r2SCAN+U+rVV10 predicts that Pb2CuO2Cl2 (I4/mmm) has a unit cell volume (14 atoms) of 250.9 Å³.

MS2 predicts that rutile-type iridium(IV) oxide has a unit cell volume of 63.48 Å³, a number of formula units Z of 2 and a volume per atom of 10.58 Å³.

r2SCAN gives YSe (yttrium monoselenide) (P-6m2) a unit cell volume (Z = 1) of 49.20 Å³.

PBE predicts that LuAlO3 (lutetium orthoaluminate) (R32) has a unit cell volume (hexagonal axes, Z = 6) of 338.6 Å³ and a volume per atom of 11.29 Å³.

r2SCAN predicts that NaNiMnO4 (P21/m) has a unit cell volume (Z = 2) of 156.1 Å³.

HSE06 gives CsRbNa2SeS (Imm2) a unit cell volume of 744.6 Å³ and a number of formula units Z of 4.

r2SCAN predicts that Nb6WAl (Pm-3) has a unit cell volume of 140.2 Å³ and a number of formula units Z of 1.

PBE predicts that SrPb3S2Se2 (R-3m) has a unit cell volume (hexagonal axes) of 697.5 Å³ and a number of formula units Z of 3.